Formula	Space group	Functional	Result
Ho2O3(100) (Ia-3) with an InGaN2(010) (Pmc2_1) [wurtzite (10-10)] overlayer	-	r²SCAN+rVV10	separation work 1.28 J m⁻²; minimum atom–atom distance between film and substrate 2.09 Å; interface dipole -0.922 eV
V2K3Cl9	#194	r²SCAN + SOC	net spin magnetization 0.13 T